Computed values

GGA-PBEsol run on Hf2TiCrN4 (space group Pmm2), -0.8% biaxial strain in the (100) plane finished: longest distance from N to its first shell of neighbours = 2.246 Å, strain normal to the (100) plane = 0.483 %